r2SCAN+rVV10 with HSE06 band edges predicts that As incorporated on the S sublattice (As(S)) in niobium sulfide Nb2S9 (space group P-1) (atomic position 2i: 0.01, 0.58, 0.79) has a N_unpaired (q = 0) of 1 and a N_unpaired (q = -1) of 0.00.

r2SCAN+rVV10 with HSE06 band edges predicts that S on Ge's site in GeSeS (space group P21/c) (remark: further charges may be stable) has a N_unpaired (q = +2) of 0.00, a N_unpaired (q = +1) of 1 and a N_unpaired (q = 0) of 0.00.

r2SCAN+rVV10 with HSE06 band edges predicts that a Se antisite on the Hg site (Se(Hg)) in magnesium mercury selenide MgHgSe2 (space group P3m1) (remark: further charges may be stable) has a N_unpaired (q = +2) of 0.00, a N_unpaired (q = +1) of 1 and a N_unpaired (q = 0) of 0.00.

r2SCAN with HSE06 band edges gives Sb on Sn's site in Zn2SnSiAs4 (space group I-4) a N_unpaired (q = +1) of 0.00 and a N_unpaired (q = 0) of 1.

r2SCAN with HSE06 band edges predicts that a H interstitial defect (H(i)) in PdSeO4 (space group C2/c) has a N_unpaired (q = +1) of 0.00, a N_unpaired (q = 0) of 1 and a N_unpaired (q = -1) of 0.00.

r2SCAN with HSE06 band edges gives interstitial Fe in Pb2ZrTiO6 (space group R3m) (remark: further charges may be stable) a N_unpaired (q = +4) of 4 and a N_unpaired (q = +3) of 3.

r2SCAN+rVV10 with HSE06 band edges gives a missing N atom (v(N)) in C4H6AgN3 (space group I-42d) (Wyckoff 8d, x = 0.02, y = 0.25, z = 0.12) a N_unpaired (q = +1) of 0.00, a N_unpaired (q = 0) of 1 and a N_unpaired (q = -1) of 0.00.

r2SCAN with HSE06 band edges gives a missing Sr atom (v(Sr)) in SrCu2GeSe4 (space group Ama2) (remark: further charges may be stable) a N_unpaired (q = -1) of 1 and a N_unpaired (q = -2) of 0.00.

r2SCAN with HSE06 band edges gives Ta on Mg's site in MgTa2O6 (space group Pbcn) (remark: further charges may be stable) a N_unpaired (q = +3) of 0.00, a N_unpaired (q = +2) of 1, a N_unpaired (q = +1) of 2 and a N_unpaired (q = -3) of 2.

r2SCAN with HSE06 band edges predicts that a missing O atom (v(O)) in La2SiO4Se (space group Pbcm) (8e site (0.23, 0.58, 0.03)) has a N_unpaired (q = +2) of 0.00, a N_unpaired (q = 0) of 0.00, a N_unpaired (q = -1) of 1 and a N_unpaired (q = -2) of 0.00.

r2SCAN with HSE06 band edges predicts that Nb incorporated on the Mo sublattice (Nb(Mo)) in lanthanum molybdenum oxide La6MoO12 (space group R-3) has a N_unpaired (q = +1) of 0.00, a N_unpaired (q = 0) of 1 and a N_unpaired (q = -1) of 0.00.

r2SCAN with HSE06 band edges predicts that Cr incorporated on the Cu sublattice (Cr(Cu)) in Cu3VTe3S (space group R3m) has a N_unpaired (q = +1) of 4, a N_unpaired (q = 0) of 5 and a N_unpaired (q = -1) of 4.